crystal	space group	functional	result
monoclinic Ta₅S₈	C2/m	r2SCAN+rVV10	unit cell volume (26 atoms) 467.2 Å³
monoclinic BaCaIr₂O₈	C2	GGA-PBEsol	unit cell volume 367.0 Å³; number of formula units Z 2
Co3Pd5	P4/mmm	LDA	unit cell volume (Z = 1) 102.3 Å³
K2PdBr4	P4/mmm	GGA-PBEsol	unit cell volume 231.7 Å³; number of atoms in the cell 7
tetragonal TaZrTi₂O₈	P422	r²SCAN	unit cell volume (Z = 1) 123.5 Å³
rhombohedral ZnPoO₃	R3c	r2SCAN+D4	unit cell volume (hexagonal axes) 389.1 Å³; number of formula units Z 6; volume per atom 12.97 Å³
orthorhombic Hf₃Ni₂Si₃	Cmcm	r²SCAN	unit cell volume 480.4 Å³; number of atoms in the cell 32; volume per atom 15.01 Å³
rhombohedral ordered Ga₀.₇₅Al₀.₂₅P₀.₇₅Sb₀.₂₅	R3m	r²SCAN	unit cell volume (hexagonal axes) 537.1 Å³; number of atoms in the cell 24; volume per atom 22.38 Å³
tetragonal Ti₂AlRh	P4/mmm	GGA-PBEsol	unit cell volume (Z = 1) 59.22 Å³
antiperovskite Y₃SnC	-	r²SCAN	unit cell volume 116.7 Å³; number of formula units Z 1
Mg3Sb2	P-4m2	BEEF-vdW	unit cell volume 151.6 Å³; number of atoms in the cell 5
rhombohedral V₂Pd₂C	R3̄m	optB86b-vdW	unit cell volume (hexagonal axes) 185.0 Å³; number of formula units Z 3